Task: estimate the r2SCAN meta-GGA result for Na2 O9 Th1 Ti3 (P3̄c1, #165).
Answer: unit cell volume (Z = 2) 338.7 Å³

Q: What does SevenNet-0 (machine-learned potential) give for Cu5 Sn1 (R32, #155)?
A: The unit cell volume (hexagonal axes, 18 atoms) is 245.5 Å³.